Within PBEsol, Ba3Zn (space group P4/mmm) is found to have a unit cell volume (4 atoms) of 177.4 Å³ and a volume per atom of 44.34 Å³.
Within r2SCAN, BaPd2Zn2 (space group Fddd) is found to have a unit cell volume of 896.4 Å³, a number of formula units Z of 8 and a volume per atom of 22.41 Å³.